Simulation summary

With r2SCAN+rVV10, we obtain for triclinic AuTeCl7 in No. 2 an occupied Cl 3p band centre relative to the VBM of -2.03 eV.
Calculations on monoclinic K3US4 in No. 13 with r2SCAN+rVV10 yield an occupied S 3p band centre relative to the VBM of -1.62 eV.